First-principles data

| compound | space group | functional | result |
|---|---|---|---|
| CaOsO2Se | P4/mmm | MACE-MPA-0 (machine-learned potential) | cell volume 81.63 Å³; number of formula units Z 1 |
| SiSn | Fm-3m, cubic | SevenNet-0 (machine-learned potential) | cell volume V 180.6 Å³; number of atoms in the cell 8 |
| MgNb6O16 | P1 | GGA-PBEsol | unit-cell volume 269.3 Å³; number of atoms in the cell 23 |
| LaPd2Al | R-3m, rhombohedral | optB86b-vdW | unit cell volume (hexagonal axes) 247.0 Å³; number of formula units Z 3; volume per atom 20.58 Å³ |
| MnNi | Pnma | r²SCAN | cell volume V 95.36 Å³; number of atoms in the cell 8; volume per atom 11.92 Å³ |
| Ge2C3Si3 | P3m1, trigonal | rev-vdW-DF2 | volume of the unit cell 113.1 Å³; number of formula units Z 1 |
| laitakarite (Bi4Se3) | R-3m | GFN1-xTB (tight binding) | conventional cell volume (hexagonal axes) 576.6 Å³; number of atoms in the cell 21 |
| TaO(AsO4) | P4/n, tetragonal | GGA-PBE | volume of the conventional unit cell 182.1 Å³; number of atoms in the cell 14 |
| CdZnF4 | Cmmm, orthorhombic | GGA-PBEsol | conventional cell volume (12 atoms) 160.8 Å³; volume per atom 13.40 Å³ |
| TiSi5C6 | P3m1, trigonal | GFN1-xTB (tight binding) | cell volume (12 atoms) 135.5 Å³ |
| Ag2HgSiSTe3 | Cm, monoclinic | LDA | unit cell volume 440.2 Å³; number of formula units Z 2 |
| vacancy-ordered double perovskite cesium tin(IV) bromide | - | PBE+D3 | unit-cell volume 1295 Å³; number of formula units Z 4 |
| MnFe2 | Fmmm, orthorhombic | PW91 | cell volume 135.4 Å³; number of atoms in the cell 12 |
| WMoN2 | P3m1 | PET-OMat-S (machine-learned potential) | unit cell volume 81.54 Å³; number of atoms in the cell 8 |
| MgZr2NbO3N3 | R3, rhombohedral | r²SCAN | unit-cell volume (hexagonal axes, Z = 3) 362.4 Å³ |
| Cs2SnCl4 | I4/mmm | r²SCAN+rVV10 | cell volume 518.1 Å³; number of atoms in the cell 14 |
| Cu6SnWSe8 | F-43m, cubic | GGA-PBEsol | cell volume (64 atoms) 1403 Å³ |
| Zr2MnIr2RhAl2 | P-4m2 | HSE | unit-cell volume (8 atoms) 121.2 Å³; volume per atom 15.14 Å³ |
| fluorite-type stannic oxide | - | SevenNet-l3i5 (machine-learned potential) | cell volume V (Z = 4) 136.0 Å³ |
| Ca2Ga3Al5 | Ibam | r²SCAN | unit cell volume 810.0 Å³; number of atoms in the cell 40; volume per atom 20.25 Å³ |
| FeCoNi2 | Cmmm, orthorhombic | EAM (force field) | unit cell volume 88.78 Å³; number of atoms in the cell 8 |
| Pb2BiTaO6 | Fm-3m | PET-MAD-S 1.6 (machine-learned potential) | cell volume (Z = 4) 615.1 Å³; volume per atom 15.38 Å³ |
| tantalum monoarsenide | I4_1md, tetragonal | LDA | unit-cell volume (Z = 4) 134.1 Å³ |
| CuGaI4 | P2/m, monoclinic | PET-OMAD-S+D3(BJ) (machine-learned potential) | conventional cell volume (6 atoms) 165.4 Å³ |